FeNi6Sb (P4/mmm, no. 123); r2SCAN meta-GGA (remark: other calculations of this phase find no net moment); magnetic moment 5.89 μB/formula unit
MnGa2S4 (manganese thiogallate) (P-3m1, no. 164); HISS (remark: not the ground state); magnetic moment 5.00 μB/formula unit
Ti2N (dititanium nitride) (Fd-3m, no. 227); r2SCAN meta-GGA; magnetic moment 0.00 μB/formula unit
NiC2N2S2 (P-1, no. 2); r²SCAN+rVV10; magnetic moment 0.00 μB/formula unit